We ran rigid-ion Morse (force field) on MnTiO3 [R3c] and found that its volume of the unit cell (hexagonal axes, Z = 6) is 322.7 Å³.

When CdHgSSe [P3m1] is calculated with RPBE+U, the unit cell volume is 118.8 Å³, the number of formula units Z is 1 and the volume per atom is 29.71 Å³.

We ran DFT (r2SCAN) on CsMnFe2F9 [Cmmm] and found that its cell volume (Z = 2) is 386.6 Å³ and its volume per atom is 14.87 Å³.

When BiTaO4 [Pnna] is calculated with vdW-DF2, the unit cell volume (24 atoms) is 360.2 Å³ and the volume per atom is 15.01 Å³.

When HfZrN [Pmn21] is calculated with PET-OMAD-S (machine-learned potential), the unit cell volume (Z = 2) is 92.30 Å³.

When K2Os2O9 [P-1] is calculated with r2SCAN+U, the unit cell volume is 406.6 Å³ and the number of formula units Z is 2.

We ran PET-OMAD-S (machine-learned potential) on KTi2CP [P4mm] and found that its unit-cell volume (5 atoms) is 107.6 Å³ and its volume per atom is 21.51 Å³.

We ran GFN1-xTB (tight binding) on In4P3Sb [P3m1] and found that its volume of the unit cell is 226.2 Å³, its number of formula units Z is 1 and its volume per atom is 28.27 Å³.

When fluorite-type Al2Cu is calculated with MACE-MPA-0 (machine-learned potential), the cell volume V is 193.8 Å³, the number of atoms in the cell is 12 and the volume per atom is 16.15 Å³.

We ran DFT (r2SCAN) on Nb3F14 [C2/m] and found that its unit cell volume (Z = 2) is 473.6 Å³.

When LaCrF6 [Fm-3m] is calculated with r2SCAN+U, the conventional cell volume (Z = 4) is 609.3 Å³.

We ran HISS on La4AsTe7 [P-4m2] and found that its volume of the conventional unit cell is 370.6 Å³ and its number of formula units Z is 1.

When Sn7Si [P3m1] is calculated with SevenNet-0 (machine-learned potential), the cell volume is 273.3 Å³, the number of formula units Z is 1 and the volume per atom is 34.16 Å³.

We ran r2SCAN+SOC on Ru2In3Pb [Pmma] and found that its unit cell volume is 259.6 Å³ and its number of formula units Z is 2.

We ran DFT (r2SCAN) on Ca3V2H4Si2O8 [I-42d] and found that its unit cell volume is 1737 Å³ and its number of atoms in the cell is 152.

When HfTi3S8 [C2/m] is calculated with DFT (PBEsol), the cell volume V is 453.7 Å³, the number of formula units Z is 2 and the volume per atom is 18.90 Å³.

When In3BAs4 [Pmm2] is calculated with MS0, the volume of the unit cell (8 atoms) is 193.3 Å³.

When AuIn [Pnma] is calculated with DFT (PBEsol), the unit cell volume (Z = 4) is 165.9 Å³.

We ran DFT (r2SCAN) on FrScS2 [C2/c] and found that its unit-cell volume is 593.6 Å³ and its number of atoms in the cell is 16.

We ran SevenNet-l3i5 (machine-learned potential) on Mg3Al3Sb3SO2 [Cm] and found that its volume of the unit cell (24 atoms) is 531.9 Å³.

We ran r2SCAN+rVV10 on MgZrI4 [P3m1] and found that its volume of the conventional unit cell (6 atoms) is 193.9 Å³.

When KNaLaNbO5 [P4/nmm] is calculated with DFT (r2SCAN), the unit cell volume (Z = 2) is 277.9 Å³ and the volume per atom is 15.44 Å³.

When Tl2AsBi [I-42d] is calculated with DFT (PBEsol), the conventional cell volume is 554.4 Å³ and the number of formula units Z is 4.

We ran DFT (PBE) on K5SrCaP3 [I-4m2] and found that its unit cell volume is 663.8 Å³ and its number of atoms in the cell is 20.

We ran DFT (PBEsol) on In5AlSb4As2 [Cm] and found that its unit cell volume is 752.9 Å³ and its number of atoms in the cell is 24.

When (PH4)(PI2Cl)I [P1] is calculated with r2SCAN+D4, the unit cell volume (Z = 1) is 247.9 Å³.

When NiAgAl3 [R3m] is calculated with EAM (force field), the volume of the conventional unit cell (hexagonal axes, 15 atoms) is 235.9 Å³ and the volume per atom is 15.73 Å³.

When Pd3Pb2As [Cmc21] is calculated with DFT (r2SCAN), the unit-cell volume (Z = 4) is 483.6 Å³ and the volume per atom is 20.15 Å³.

We ran r2SCAN+U+rVV10 on CsFe2Cl8 [C2/m] and found that its volume of the conventional unit cell is 670.6 Å³ and its number of atoms in the cell is 22.

We ran PET-OMat-S (machine-learned potential) on Pt12GaGeSn2 [I4/mmm] and found that its conventional cell volume (Z = 2) is 514.7 Å³ and its volume per atom is 16.08 Å³.

When Sc5In2N7 [R-3m] is calculated with WC, the volume of the conventional unit cell (hexagonal axes) is 490.6 Å³ and the number of formula units Z is 3.

When MnAu4Zn3 [I4/mmm] is calculated with MACE-MPA-0 (machine-learned potential), the unit-cell volume is 261.1 Å³, the number of atoms in the cell is 16 and the volume per atom is 16.32 Å³.